First-principles data

Compound  Symmetry  System  Functional  Remark  Result
Ba2CoSi2O7  P-421m  at 600 K  r2SCAN+U  -  frequency ω at which the normalized cumulative κ$_L$ reaches 50% 41 cm^-1; frequency ω at which the normalized cumulative κ$_L$ reaches 90% 183 cm^-1
intermetallic CaLa$_2$Pt$_2$  P4/mbm  -  DFT (r2SCAN)  -  average Bader charge of La 1.36 e; average Bader charge of Pt -1.84 e
ScTaNi4Al2  P4/mmm  -  DFT (r2SCAN)  -  imaginary part of the dielectric constant due to interband transitions at 0.5 eV 56; imaginary part of the dielectric constant due to interband transitions at 0.75 eV 40; imaginary part of the dielectric constant due to interband transitions at 1 eV 28; imaginary part of the dielectric constant due to interband transitions at 1.25 eV 17; imaginary part of the dielectric constant due to interband transitions at 1.5 eV 12; imaginary part of the dielectric constant due to interband transitions at 2 eV 12
cubic SrRuO3  Pm-3m  (210) surface, ending in half a plane of SrO over RuO2  DFT (r2SCAN)  -  surface energy σ 1.4 J m⁻²
SiO$_2$  R-3  positive charge carriers (holes)  HSE06 + SOC  The holes are so heavy that they may hop rather than move in bands, which the calculation assumes  Seebeck coefficient (1e+18 cm⁻³ doping, 600 K) 794 uV/K; Seebeck coefficient (1e+19 cm⁻³ doping, 600 K) 596 uV/K; Seebeck coefficient (1e+20 cm⁻³ doping, 600 K) 397 uV/K; Seebeck coefficient (1e+21 cm⁻³ doping, 600 K) 196 uV/K
La4N2Te2S  C2/m  -  r2SCAN+rVV10  -  ⟨V$_{Bader}$⟩(La) 22.1 Å³; ⟨V$_{Bader}$⟩(N) 16.8 Å³; ⟨V$_{Bader}$⟩(Te) 44.0 Å³; ⟨V$_{Bader}$⟩(S) 27.9 Å³
intermetallic TiTa$_4$W$_5$  P4/mmm  -  DFT (r2SCAN)  -  imaginary part of the dielectric constant due to interband transitions at 3 eV 17; imaginary part of the dielectric constant due to interband transitions at 5 eV 22
PdSb2O6  P321  -  hybrid DFT (HSE06)  -  calculated E$_g$^dir 0.32 eV
LiBaAgGeS$_4$  I-4  -  DFT (r2SCAN)  -  heat of formation -1.2 eV/atom
UGeO$_4$  I4$_1$/amd  -  hybrid DFT (HSE06)  -  heat of formation -2.8 eV/atom
intermetallic NiCu$_3$Ga$_2$  C2/m  -  DFT (r2SCAN)  -  occupation n_3d per Ni atom 8.9; Ni 3d-band center vs. E$_F$ (occupied states) -2.01 eV; occupation n_3d per Cu atom 9.8; Cu 3d-band center vs. E$_F$ (occupied states) -3.23 eV; occupation n_4s per Ga atom 1.2; Ga 4s-band center vs. E$_F$ (occupied states) -7.07 eV
C$_{18}$H$_{36}$La$_2$O$_{18}$S$_6$(1-11) surface  P-1  terminated by HO (out of CH$_3$O$_2$S) over 2 H, C, CH, O, HOS, CO, CH$_2$OS (out of CH$_3$O$_2$S) and H, from the bulk band edges  hybrid DFT (HSE06)  -  surface electron affinity (EA) 1.2 eV